crystal & symmetry & functional & result \\
\hline
rhombohedral HfCu8Au3 & R3m, No. 160 & DFT-r2SCAN & nearest-neighbour Cu–Cu distance 2.42 Å; Cu–Au nearest-neighbor distance 2.80 Å; Hf–Cu nearest-neighbor distance 2.84 Å \\
Yb2RuH6 & Fm-3m & DFT-r2SCAN & Ru–H nearest-neighbor distance 1.72 Å; Yb–H nearest-neighbor distance 2.52 Å \\
La2Au5Al5 & Pmmm & DFT-r2SCAN & Au–Al nearest-neighbor distance 2.66 Å; La–Au nearest-neighbor distance 3.11 Å \\
PtAs2 & Pa-3 & DFT-r2SCAN & nearest-neighbour As–As distance 2.42 Å; Pt–As nearest-neighbor distance 2.51 Å \\
tetragonal Cs2AgCdF6 & I4/mmm, No. 139 & DFT-r2SCAN & Ag–F nearest-neighbor distance 2.12 Å; Cd–F nearest-neighbor distance 2.15 Å; Cs–F nearest-neighbor distance 3.11 Å \\
triclinic AuGaTe2 & P1, No. 1 & r2SCAN+rVV10 & Au–Ga nearest-neighbor distance 2.51 Å; Ga–Te nearest-neighbor distance 2.58 Å \\
LaAu2Al4 & Pnma & DFT-r2SCAN & Au–Al nearest-neighbor distance 2.60 Å; La–Al nearest-neighbor distance 3.09 Å \\
triclinic Y2S6O21 & P-1, No. 2 & DFT-r2SCAN & S–O nearest-neighbor distance 1.42 Å; Y–O nearest-neighbor distance 2.30 Å \\